Simulation summary

| Crystal | Space group | Theory | Remark | Result |
|---|---|---|---|---|
| monoclinic Li₂PdSb₂ | P2₁/c | r2SCAN meta-GGA | - | cell volume 216.6 Å³; number of formula units Z 2; volume per atom 21.66 Å³ |
| tetragonal RbMnSe₂ | I4̄m2 | PET-OMat-S (machine-learned potential) | - | unit cell volume (8 atoms) 230.9 Å³ |
| tetragonal MnAuSb | P4/nmm | r2SCAN+rVV10 | not the ground state; doubtful | unit cell volume (6 atoms) 134.6 Å³ |
| orthorhombic Ba₃ZrTi₂O₉ | Amm2 | PET-MAD-S 1.6+D3(BJ) (machine-learned potential) | - | volume of the unit cell (30 atoms) 408.2 Å³ |
| Ni2AlB2 | Cmmm | r2SCAN meta-GGA | - | unit cell volume (10 atoms) 91.40 Å³; volume per atom 9.140 Å³ |
| hexagonal BaZrSe₃ | P6₃/mmc | PET-OMat-S (machine-learned potential) | - | conventional cell volume (Z = 2) 290.3 Å³ |
| tetragonal Ba₂MgZnGe₂ | P4̄m2 | SevenNet-l3i5 (machine-learned potential) | - | cell volume 171.3 Å³; number of formula units Z 1; volume per atom 28.55 Å³ |
| monoclinic BaScAuSe₃ | P2₁/m | HSE06 hybrid DFT | - | conventional cell volume (12 atoms) 309.0 Å³ |
| monoclinic Na₂ScBiSe₂S₂ | P2/m | HSE06 hybrid DFT | - | volume of the conventional unit cell 188.6 Å³; number of atoms in the cell 8 |
| orthorhombic ordered Ba₀.₅Ca₀.₅SnO₃ | Amm2 | DFT (PBEsol) | - | cell volume V (20 atoms) 272.5 Å³ |
| rhombohedral Hg₂Zn₃SSe₄ | R3m | vdW-DF-C09 | - | unit-cell volume (hexagonal axes) 724.8 Å³; number of formula units Z 3 |
| tetragonal La₂AsSe | P4/mmm | DFT-LDA | - | volume of the conventional unit cell (Z = 1) 109.2 Å³ |